DFT results

Formula & Symmetry & Theory & Bulk modulus [GPa] \\
\hline
At4Cl3FSr4 & I-42m & PET-MAD-S 1.6+D3(BJ) (machine-learned potential) & 27 \\